DFT results

| formula | space group | functional | result |
|---|---|---|---|
| CuAl5 | No. 123 | r2SCAN+rVV10 | unit cell volume 89.72 Å³; number of formula units Z 1; volume per atom 14.95 Å³ |
| silicon disulfide (SiS2) | No. 33 | r2SCAN+D4 | conventional cell volume 257.8 Å³; number of formula units Z 4 |
| V2CAs MAX phase | - | r2SCANh | unit cell volume (Z = 2) 92.88 Å³ |
| MnFe2Ga3 | Cmmm | r²SCAN | volume of the conventional unit cell 158.9 Å³; number of atoms in the cell 12; volume per atom 13.24 Å³ |
| Ag2HgGeTeSe3 | Cm | r2SCAN+rVV10 | volume of the conventional unit cell (16 atoms) 435.2 Å³ |
| CdTiO3 | Pnma | MACE-MPA-0 (machine-learned potential) | cell volume V 227.1 Å³; number of atoms in the cell 20 |
| ScMn6GaSn5 | No. 187 | r²SCAN | unit cell volume 236.9 Å³; number of formula units Z 1; volume per atom 18.22 Å³ |
| Y2S2Se | C2/m | GGA-PBEsol | cell volume 521.7 Å³; number of formula units Z 4 |